First-principles data

BaAsSi (P-6m2) by PET-OMat-S (machine-learned potential) -> shear modulus (Hill average) 14.41 GPa, Young's modulus (Hill average) 38.75 GPa, elastic constant C11 55.66 GPa, elastic constant C12 45.10 GPa, elastic constant C13 26.00 GPa, elastic constant C33 69.30 GPa
AgBr<sub>6</sub>Ta (C2/m) by r²SCAN+rVV10 -> hole mass (along [101]) 0.50 m_e, hole mass (along b) 1.7 m_e, hole mass (at 2° from [10−1]) 12 m_e
a-HfO<sub>2</sub>–Ta<sub>3</sub>Ba interface by r²SCAN with HSE06 band edges (remark: a learned potential made the glass; doubtful) -> hole barrier 4.66 eV
YCu3 (Pmmn), no spin by DFT-r2SCAN -> volume 16.5 Å³/atom